Computed values

| Crystal | Space group | Theory | Result |
|---|---|---|---|
| D019 WIr3 | P63/mmc | MACE-MPA-0 (machine-learned potential) | unit-cell volume 117.3 Å³; number of atoms in the cell 8; volume per atom 14.67 Å³ |
| Ga3AlO6 | R3, no. 146 | SevenNet-l3i5 (machine-learned potential) | unit cell volume (hexagonal axes) 291.4 Å³; number of formula units Z 3 |